First-principles data

[r2SCAN+rVV10] CsRbSnTe3 (P-1): average volume of cesium atoms by Bader partitioning = 41.0 Å^3, average volume of rubidium atoms by Bader partitioning = 31.4 Å^3, average volume of tin atoms by Bader partitioning = 26.0 Å^3, average volume of tellurium atoms by Bader partitioning = 56.3 Å^3
[r²SCAN] Cd2Cs3Ge2Rb (Pm): density of states effective mass for electrons = 0.55 m_e, conduction-band effective DOS at room temperature = 1e+19 per cm³, spacing of the two lowest CBs = 0.34 eV, effective mass of holes = 1.5 m_e, valence-band density-of-states effective mass = 1.6 m_e, valence-band effective DOS at room temperature = 5.2e+19 per cm³
[r²SCAN] AgY3Zn2 (P4/mmm), (110) slab, 5.0 Å slab: workfunction = 3.28 eV
[AM05] Ta2Au3 (I4/mmm), +1% uniaxial strain along [100]: D(E) averaged from about 0.2 eV below to about 0.2 eV above EF = 0.602 states/eV per atom
[r²SCAN] AsOY (Imm2), (100) slab, 5.9 Å slab (remark: doubtful: the cell's symmetry or starting geometry may have kept it from a lower structure): workfunction = 3.85 eV
[r2SCAN+rVV10] 2H-MoS2 (P63/mmc), at 300 K: frequency below which phonons contribute 50% of κL = 105 cm^-1, frequency below which phonons contribute 90% of κL = 167 cm^-1
[r²SCAN] Mg2Pd5Sb (Pbam): DOS at EF with SOC = 0.39 per eV per atom
[WC] InPt3Sb (P-6m2): D(E) averaged from about 0.2 eV below to about 0.2 eV above EF = 0.502 states/eV per atom
[MACE-MPA-0 (machine-learned potential)] LaSi4Sr (I-4m2): V/N = 22.0 A^3/atom
[rVV10] ClHgI2 (P1): formation enthalpy = -0.60 eV atom⁻¹
[r2SCAN+rVV10] HgI6RbY (P312): mean net atomic charge of Rb from Bader analysis = 0.84 e, mean net atomic charge of Y from Bader analysis = 1.99 e, mean net atomic charge of Hg from Bader analysis = 0.57 e, mean net atomic charge of I from Bader analysis = -0.57 e
[HSE06 with spin–orbit coupling] MgTa2O6 (Pbcn), electrons: thermoelectric power (TEP) at 600 K with doping of 1e+18 per cubic centimetre = -770 μV K⁻¹, thermoelectric power (TEP) at 600 K with doping of 1e+19 per cubic centimetre = -572 μV K⁻¹, thermoelectric power (TEP) at 600 K with doping of 1e+20 per cubic centimetre = -374 μV K⁻¹, thermoelectric power (TEP) at 600 K with doping of 1e+21 per cubic centimetre = -181 μV K⁻¹
[r²SCAN] Co8CuZr3 (R3m): net magnetization = 0.80 Bohr magnetons per atom
[r²SCAN] Ca2Ga3InZn4 (P-4m2): position of the reflectivity dip = 730 nm, reflectivity at the dip = 48 %
[r²SCAN] AsMnV (P4/nmm): average volume of vanadium atoms by Bader partitioning = 11.1 Å^3, average volume of manganese atoms by Bader partitioning = 12.5 Å^3, average volume of arsenic atoms by Bader partitioning = 21.1 Å^3
[r²SCAN] Cr5CuS8 (F-43m): unscreened Drude ħω_p = 1.25 eV, position of the lowest plasmon resonance = 21.74 eV, fraction of incident sunlight absorbed by an opaque specimen = 69 %, visible transmittance T_vis at a film thickness of 10 nm = 48 %, average interband contribution to Im(ε) in the 800–2500 nm range = 6.7
[r2SCAN+rVV10 with HSE06 band edges] BiI3 (P-31m), Mg replacing Bi (remark: further charges may be stable): PL band width W(300 K) for electron capture by the 0 state = 0.50 eV
[r2SCAN with spin–orbit coupling] Ag3LiO2 (Ibam), mobile holes (h⁺) (remark: The undoped crystal's own electrons and holes change the coefficient by 10 μV/K or more up to 10¹⁸ per cm³ at 900 K, and the second set's often at heavier doping and lower temperature too. Those values hang on the gap, and on giving electrons and holes the same relaxation time. r2SCAN usually makes a gap too narrow. HSE06 gives these bands a gap of 1.83 eV): largest ratio of power factor to scattering time at room temperature with a thermopower of at least 100 μV/K in magnitude = 6.2 ×10¹⁰ W/(m K² s)
[HSE] CuF5In (C2/c): largest magnitude of the magnetisation integrated over one Cu-centred atomic sphere = 0.83 μB
[band alignment in G0W0 (on r2SCAN's bands)] Bi2IO4Tm (P4/mmm), (001) slab (remark: 4f levels left out): surface ionization energy (G0W0) = 7.86 eV, G0W0 electron affinity of the most stable surface = 5.05 eV
[r²SCAN] Ba4O6Pt (R-3c), Fe replacing Pt, sublattice concentration 1/4: total spin magnetic moment of the cell = 4 μB, largest local spin magnetic moment μ_spin = 3.426 μB
[r²SCAN] Co2NiSc3Sn3 (P-62m): elastic shear modulus = 62.6 GPa, Young's modulus = 158 GPa, ν = 0.26, density = 7.04 g/cm3, bulk modulus = 109 GPa, universal anisotropy index A^U = 0.50
[HSE] Co4Ga3Zn (R-3m), (11-20) slab, 6.0 Å slab (remark: doubtful: the cells may be in different spin or electronic states, so their differences needn't come from the stated change): D(E) averaged from about 0.2 eV below to about 0.2 eV above EF = 0.235 states/eV per atom
[r2SCAN+rVV10] C5H6AgNO3 (P21): mh* along b = 7.0 m_e, m*h (2° off [101]) = 11 m_e
[r2SCAN+rVV10] beta-INZr: electron effective mass m* = 0.84 m_e
[GGA-PBEsol] InO4V (I41/a), constrained to the ScVO4 lattice: low-frequency dielectric constant = 21.0
[HSE] Cd3HgS4 (Pmm2): density = 5.384 g/cm3, mean nearest-neighbor separation = 2.552 Å, cell length a = 4.175 Å, length of lattice vector b = 8.343 Å, cell parameter along the c axis = 5.897 Å, mean distance d_avg of the 4 nearest atoms from the S site = 2.555 Å
[r2SCAN with spin–orbit coupling] Ge2O3Rb2 (I213): energy separation of the spin-split valence bands = 0.00 meV, spin-orbit-induced spin splitting in the conduction band = 59 meV, spin-splitting parameter α of the conduction band = 0.50 eV Å
[SevenNet-l3i5 (machine-learned potential)] In4BPSb4 (R3m) (remark: without LO-TO splitting): top zone-centre optical mode = 403 cm^-1
[r2SCAN+rVV10 with HSE06 band edges] tetragonal Ba4As2O(001) covered by kesterite-type Cu2ZnGeTe4(001): valence band offset Ev(Cu2ZnGeTe4) − Ev(Ba4As2O) = -0.444 eV, conduction band offset Ec(Cu2ZnGeTe4) − Ec(Ba4As2O) = -1.19 eV
[r2SCAN+rVV10] hexagonal WSe2(0001) deposited on cubic Na2S(111): work of separation per unit area = 0.26 J m⁻², shortest nearest-neighbor distance across the interface = 3.05 Å, interfacial dipole energy = 0.52 eV
[HSE] GeTaV (Imma): theoretical E_gap = 0.00 eV